Computed values

1. MgBr2 (magnesium bromide) in P-3m1, no. 164: r2SCAN+rVV10 magnetic moment 0.00 μB per formula unit
2. BaSi6ON8 in Imm2, no. 44: r2SCAN magnetic moment 0.00 μB per formula unit
3. Cd2B2O5 in C2: r2SCAN magnetic moment 0.00 μB/formula unit
4. LiBeN in F-43m, no. 216: r2SCAN net moment 0.00 μB/formula unit
5. Cs2CaNiCl6 in P-6m2, no. 187: r2SCAN net moment 0.00 μB/formula unit
6. CuHg8Cd7O16 in C2/m: HSE06 (remark: the magnetic order is undecided) net magnetic moment 0.00 μB per formula unit
7. LaAu3In4 in P4/nmm: r2SCAN total spin moment 0.00 μB per formula unit
8. CuPd3O8 in C2/m: r2SCAN+rVV10 net moment per formula unit 0.00 μB
9. Sn4TeSe3 in P213, no. 198: r2SCAN+rVV10 magnetic moment 0.00 μB/formula unit
10. Cs2O (cesium oxide) in Pnnm, no. 58: r2SCAN+rVV10 total spin moment 0.00 μB per formula unit
11. SrZn3 in P63/mmc, no. 194: PBE total spin moment 0.00 μB per formula unit
12. KGa3F8 in P4/nmm, no. 129: r2SCAN+rVV10 magnetic moment per formula unit 0.00 μB